First-principles data

## TaNb5C4 (C2/m)
r²SCAN results
atomic volume: 13 A^3/atom

## RbPb2NpI8 (#10)
r2SCAN+U results
formation energy from the elements: -1.1 eV atom⁻¹

## interface between Mo(110) and β-YF3-type YF3(111)
r2SCAN+rVV10 results
remark: this method failed a lab check: a work of adhesion's change between two substrates
work of interfacial separation per unit area: 0.850 J/m2
Wad (capped at 2γ_metal): 0.853 J/m2
contact angle: 138 deg

## P-1 HfZrO4(001) [baddeleyite (001)]/Cmc2_1 Zn2PN3(100)
r2SCAN+rVV10 results
interface separation energy: 2.33 J/m2
shortest interatomic distance across the interface: 1.92 Å
interface dipole Δ: 0.940 eV

## Rb2LiYF6 (#225)
r²SCAN results
D_calc: 4.08 g/cm3
energy above the lowest-energy combination of other phases: 30 meV/atom
E_coh per atom: 4.85 eV atom⁻¹

## ScCoFeGe2 (#119), (100) surface plane, film 5.8 angstroms in thickness
GGA-PBEsol results
surface energy: 2.1 J/m2

## YAgTeSe (#35)
WC results
electron band mass: 0.32 m_0

## Fm-3m CaSe(100) on Ibam SiSe2(110), fit 2
r2SCAN+rVV10 results
interface separation energy: 0.266 J/m2
shortest interatomic distance across the interface: 3.17 Å
interface dipole Δ: 0.433 eV

## SiTeS (#14), p-type carriers
HSE06 with spin–orbit coupling results
maximum PF/τ at 300 K: 12 ×10¹⁰ W/(m K² s)
maximum PF/τ at 600 K: 19 ×10¹⁰ W/(m K² s)
maximum PF/τ at 900 K: 21 ×10¹⁰ W/(m K² s)

## Ca3MgRh (#12)
r²SCAN results
unscreened Drude plasma energy: 3.38 eV
smallest principal value of unscreened ħω_p: 2.87 eV
lowest plasmon excitation energy: 9.55 eV
−Re(ε)/Im(ε) at a wavelength of 633 nm: 0.74
total solar absorptance of an opaque surface: 34 %
light transmittance τv of a 10 nm layer: 46 %

## CuIrSiS4 (#74)
r2SCAN with spin–orbit coupling results
remark: The undoped crystal's own electrons and holes change the coefficient by 10 μV/K or more up to 10¹⁸ per cm³ at 900 K, and the second set's often at heavier doping and lower temperature too. Those values hang on the gap, and on giving electrons and holes the same relaxation time. r2SCAN usually makes a gap too narrow. HSE06 gives these bands a gap of 2.05 eV
σ/τ (undoped, 900 K): 0.0024 ×10¹⁸ per Ω m s

## Ba5(AsO4)3Cl (P63/m)
r2SCAN with spin–orbit coupling results
r²SCAN bandgap including SOC: 5.06 eV

## SrCa3Hf4O12 (#6)
r²SCAN results
n-type DOS effective mass: 0.92 m_0
CB effective density of states at 300 K: 2.2e+19 cm⁻³
E_CB2 − E_CB1: 0.10 eV
mh*: 2.7 m_0
hole density-of-states effective mass: 3.8 m_0
300 K effective density of valence-band states NV: 1.9e+20 cm⁻³

## La3CoBi (#221)
r2SCAN+rVV10 results
theoretical band gap: 0.0 eV

## PdZr6Cl15 (#229)
r2SCAN+rVV10 results
Pd 4d PDOS at EF (states/eV/Pd atom): 0.98
Zr 4d PDOS at EF (states/eV/Zr atom): 1.35
Cl 3p PDOS at EF (states/eV/Cl atom): 0.048

## TaNb14Pt (#65)
r²SCAN results
B0: 185 GPa

## RuRhZnSn (#216)
r²SCAN results
formation energy from the elements: -0.3 eV atom⁻¹

## TlCrF4 (#15)
HSE results
theoretical direct band gap: 4.55 eV
theoretical fundamental gap including spin–orbit effects: 4.49 eV

## Ba3Dy4O9 (#155), V(O) defect, on the 9d position, fractional coordinates 0.56, 0, 0
r2SCAN with HSE06 band edges results
remark: further charges may be stable; The perfect crystal gains by a distortion that a defect or a carrier set off in another calculation, so it is probably unstable at 0 K, and these numbers are for the undistorted form
number of unpaired electrons in the +2 charge state: 0.00
number of unpaired electrons in the +1 charge state: 1
number of unpaired electrons in the 0 charge state: 0.00

## Pt2Ag5Au5 (#47), -1% axial strain in the [010] direction
EAM (force field) results
strain energy: 0.304 meV/atom
uniaxial stress σ (positive in tension): -0.600 GPa

## NaClO4·H2O (#15)
r²SCAN results
static relative permittivity: 5

## LiMgSbO4 (#74)
r²SCAN results
m*h,a: 2.0 m_0
effective mass of holes in the c direction: 12 m_0
hole effective mass along [010]: 18 m_0

## Sr3Au4Ge4 (#71)
r²SCAN results
N(EF): 0.44 per eV per atom

## Am5As2O10Cl (#12)
r²SCAN results
n-type DOS effective mass: 12 m_0
CB effective density of states at 300 K: 1e+21 cm⁻³
energy distance to the next-lowest conduction band with the same spin orientation: 0.00 eV
mh*: 21 m_0
hole density-of-states effective mass: 12 m_0
300 K effective density of valence-band states NV: 1e+21 cm⁻³